Calculated properties

RPA@PBEsol predicts that orthorhombic NbCo (Pmma, orthorhombic) (remark: doubtful: it includes the strain energy of another functional's geometry) has a formation energy per atom of 0.0 eV per atom.